Simulation summary

Within r2SCAN+rVV10, Gd$_2$SBr$_2$ (R$\bar{3}$m) is found to have a formation energy per atom of -2.13 eV/atom.
Within r2SCAN+rVV10, CsRbRu2S4 (Cm) is found to have an EFG V$_{zz}$ (Cs) of 6.34 ×10²¹ V/m², an EFG asymmetry parameter η at the Cs site of 0.39, a size of the Cs NMR quadrupolar coupling C$_Q$ of 0.526 MHz, a highest zero-field quadrupole resonance frequency of the Cs nuclei of 0.111 MHz, an EFG V$_{zz}$ (Rb) of 2.79 ×10²¹ V/m² and an EFG asymmetry parameter η at the Rb site of 0.17.